* Lu2ZnS4 (Fd-3m): r²SCAN+rVV10 computed smallest direct gap 1.02 eV [measured: Lu2ZnS4 (olivine type, Pnma): band gap 3.7 eV]
* LaAg(IO3)4 (Cc): DFT-HSE06 computed smallest direct gap 3.99 eV